DFT results

Na2CuPS4 [I-4] / HSE06+BSE / binding energy of the lowest zero-momentum exciton 0.695 eV / E_opt (first bright exciton) 2.857 eV / n(589 nm) with excitonic effects 2.468